First-principles data

Y2NpS3 [I4/mmm] was studied in r²SCAN, where its conventional cell volume equals 258.5 Å³ and its number of atoms in the cell equals 12.